crystal; space group; functional; result
MgMnGa4Se8; P-4; r²SCAN+rVV10; "conventional cell volume 348.0 Å³; number of formula units Z 1"
Zr6Ru5Pd; Immm; r2SCAN; "conventional cell volume 420.1 Å³; number of atoms in the cell 24"
rutile IrO2; -; PBEsol; "conventional cell volume 63.06 Å³; number of atoms in the cell 6"
LaPdZn4; Pmma; r2SCAN; "conventional cell volume 225.1 Å³; number of atoms in the cell 12"
CsBrF4; I4/mcm; HSE06; "conventional cell volume (24 atoms) 558.2 Å³; volume per atom 23.26 Å³"
La4Cr4O11; Pm; r²SCAN+U; "conventional cell volume 235.6 Å³; number of atoms in the cell 19; volume per atom 12.40 Å³"
MnNb2S4; Pc; HSE06+D3; "conventional cell volume 236.6 Å³; number of atoms in the cell 14"
AgGaCl2Br2; C2/m; LDA; "conventional cell volume 276.5 Å³; number of atoms in the cell 12"
Ag2MgCl2Br2; Cmmm; PBEsol; "conventional cell volume 330.6 Å³; number of atoms in the cell 14; volume per atom 23.61 Å³"
Mg2ZnTe3; Cc; r²SCAN+rVV10; "conventional cell volume 757.9 Å³; number of atoms in the cell 24"
Co3IrNi; Cm; r2SCAN; "conventional cell volume 116.1 Å³; number of atoms in the cell 10"
Ba2AgSn2; C2/m; PBEsol; "conventional cell volume (20 atoms) 646.9 Å³; volume per atom 32.34 Å³"
Sr2NiSi; P63/mmc; r2SCAN; conventional cell volume (8 atoms) 244.2 Å³
LaAu3Cu2; P6/mmm; MACE-MPA-0 (machine-learned potential); conventional cell volume (Z = 1) 116.7 Å³
Ti3C2; P-3m1; PBEsol; conventional cell volume (5 atoms) 58.85 Å³
ZnIn6Al2SnN10; P21; r2SCAN; "conventional cell volume 558.8 Å³; number of formula units Z 2; volume per atom 13.97 Å³"
Ni3PdPt6B; Cmcm; r2SCAN; "conventional cell volume (Z = 4) 598.0 Å³; volume per atom 13.59 Å³"
Mg2Gd3Ni6; Im-3m; PBE+U; conventional cell volume (44 atoms) 756.4 Å³
InGa3P4; P3m1; GFN1-xTB (tight binding); "conventional cell volume 185.3 Å³; number of formula units Z 1; volume per atom 23.16 Å³"
Co3NiV8; Pm-3m; PBEsol; conventional cell volume (12 atoms) 165.4 Å³
Ba2ScInO5; Ima2; LDA; "conventional cell volume 564.8 Å³; number of atoms in the cell 36; volume per atom 15.69 Å³"
ordered HgTe0.2Se0.8; I-4; r²SCAN+rVV10; "conventional cell volume (20 atoms) 601.2 Å³; volume per atom 30.06 Å³"
Co2PdNiGe4; Pm; PBE; "conventional cell volume 113.6 Å³; number of atoms in the cell 8"
ZrSe2O6; P-3m1; SCAN+rVV10; conventional cell volume (9 atoms) 139.7 Å³
TiZrCN; R3m; rev-vdW-DF2; "conventional cell volume (hexagonal axes, 12 atoms) 133.6 Å³; volume per atom 11.13 Å³"
MnFeVO5; Pnma; r²SCAN+U; "conventional cell volume (32 atoms) 420.5 Å³; volume per atom 13.14 Å³"
NbMo3O8; C222; PBEsol; conventional cell volume (24 atoms) 305.9 Å³
C15 ZrFe2; Fd-3m; r2SCAN; conventional cell volume (24 atoms) 358.1 Å³
BaCu2Bi2; P4/nmm; PBEsol; "conventional cell volume 246.9 Å³; number of atoms in the cell 10"
BiMn2O6; C2/m; r²SCAN+U; conventional cell volume (18 atoms) 209.7 Å³
Nb2W3Cr4; P-3m1; r2SCAN; "conventional cell volume (Z = 1) 129.3 Å³; volume per atom 14.37 Å³"
TiSn2S6; P-31m; rev-vdW-DF2; conventional cell volume (Z = 1) 197.0 Å³